DFT results

Calculations on Bi<sub>2</sub>MgI<sub>2</sub> (space group P-3m1) with r2SCAN+rVV10 yield a unit-cell volume of 364.1 Å³, a number of formula units Z of 2 and a volume per atom of 36.41 Å³. With r2SCAN meta-GGA, we obtain for Y3Ir2Si3 (space group Cmcm) a cell volume (32 atoms) of 608.3 Å³. With r2SCAN meta-GGA, we obtain for BaAg<sub>6</sub>Ga<sub>2</sub> (space group P4/mmm) a unit cell volume of 187.2 Å³ and a number of formula units Z of 1. With PET-MAD-S 1.6 (machine-learned potential), we obtain for Sc2AgAl (space group F-43m) a cell volume (Z = 4) of 307.1 Å³. With MACE-MPA-0 (machine-learned potential), we obtain for LaScO<sub>3</sub> (space group P3m1) a cell volume of 71.29 Å³ and a number of atoms in the cell of 5. With SevenNet-0 (machine-learned potential), we obtain for MoCu<sub>4</sub>Al<sub>3</sub> (space group P4/mmm) a unit-cell volume (8 atoms) of 106.6 Å³. With PET-MAD-S 1.6 (machine-learned potential), we obtain for AlBN<sub>2</sub> (space group P3m1) a unit cell volume (4 atoms) of 32.82 Å³. Calculations on Ba4CaGd3Y4O15 (space group Pm) with r2SCAN meta-GGA yield a volume of the conventional unit cell (27 atoms) of 446.3 Å³ and a volume per atom of 16.53 Å³. Calculations on Ta<sub>3</sub>InC<sub>2</sub> (space group P6<sub>3</sub>/mmc) with r2SCAN meta-GGA yield a unit cell volume (12 atoms) of 167.5 Å³. With PET-MAD-S 1.6 (machine-learned potential), we obtain for RbNaIn<sub>2</sub>Si<sub>2</sub> (space group P4mm) a volume of the unit cell of 171.3 Å³ and a number of formula units Z of 1. Calculations on NaMg2RhH8 (space group P-3m1) with r2SCAN meta-GGA yield a unit cell volume of 124.2 Å³ and a number of atoms in the cell of 12. Calculations on PdAuAg (space group I4mm) with DFT (PBEsol) yield a unit cell volume (Z = 2) of 95.77 Å³ and a volume per atom of 15.96 Å³. Calculations on Ga<sub>2</sub>PSb (space group P3m1) with WC yield a unit cell volume of 97.01 Å³, a number of formula units Z of 1 and a volume per atom of 24.25 Å³. With HSE06 hybrid DFT, we obtain for Cu<sub>3</sub>Si (space group P6<sub>3</sub>/mmc) a unit cell volume (8 atoms) of 96.37 Å³. With PBE+D3, we obtain for AuIn (space group Pm-3m) a volume of the unit cell (Z = 1) of 41.49 Å³. With PET-OMAD-S+D3(BJ) (machine-learned potential), we obtain for MgCd3Se3Te (space group P3m1) a cell volume of 225.2 Å³ and a number of formula units Z of 1. With vdW-DF-C09, we obtain for HfNF (space group F-43m) a volume of the unit cell (Z = 4) of 135.2 Å³ and a volume per atom of 11.27 Å³. Calculations on EuMnAlIn<sub>2</sub> (space group P4/mmm) with rMS-RPBEl (remark: doubtful) yield a unit cell volume (5 atoms) of 121.2 Å³. With BEEF-vdW, we obtain for TaRu<sub>5</sub>Al<sub>4</sub> (space group P4/mmm) a unit cell volume of 141.9 Å³, a number of formula units Z of 1 and a volume per atom of 14.19 Å³. With vdW-DF3-opt2, we obtain for rock-salt VN (space group Fm-3m) a conventional cell volume (8 atoms) of 68.64 Å³. Calculations on CsZn2BO3Cl2 (space group R32) with DFT (PBEsol) yield a unit cell volume (hexagonal axes, 27 atoms) of 609.1 Å³. With HSE06 hybrid DFT, we obtain for Li<sub>2</sub>CdSiTe<sub>3</sub>Se (space group Cm) a unit cell volume of 458.7 Å³, a number of formula units Z of 2 and a volume per atom of 28.67 Å³. With r2SCAN meta-GGA, we obtain for Lu<sub>2</sub>ScGaO<sub>6</sub> (space group P2<sub>1</sub>/c) a cell volume (Z = 2) of 225.4 Å³ and a volume per atom of 11.27 Å³. Calculations on BaPtZn<sub>3</sub> (space group Cmc2<sub>1</sub>) with PET-OMAD-S (machine-learned potential) yield a cell volume (20 atoms) of 420.2 Å³. Calculations on Ga7Ge2 (space group P-1) with r2SCAN meta-GGA yield a unit cell volume (Z = 8) of 1450 Å³ and a volume per atom of 20.14 Å³. With PET-OMAD-S (machine-learned potential), we obtain for Sr<sub>2</sub>AuP (space group Fm-3m) a cell volume of 405.4 Å³ and a number of atoms in the cell of 16. Calculations on SmPtSi (space group I4<sub>1</sub>md) with r2SCAN meta-GGA yield a unit cell volume of 249.1 Å³, a number of formula units Z of 4 and a volume per atom of 20.76 Å³. With TM, we obtain for NiAs-type PtBi a volume of the conventional unit cell of 90.57 Å³ and a number of atoms in the cell of 4. With HSE06+D3, we obtain for epsilon-TeI<sub>4</sub> a volume of the unit cell (Z = 16) of 3587 Å³. With HSE06 hybrid DFT, we obtain for chalcopyrite CuTlSe<sub>2</sub> a unit cell volume (16 atoms) of 412.4 Å³ and a volume per atom of 25.77 Å³. With r2SCAN+SOC, we obtain for NbTaMo<sub>4</sub> (space group Cmmm) a cell volume (12 atoms) of 196.0 Å³ and a volume per atom of 16.34 Å³. With r2SCAN meta-GGA, we obtain for Na<sub>2</sub>CdS<sub>2</sub> (space group P-4m2) a unit cell volume of 127.5 Å³ and a number of atoms in the cell of 5.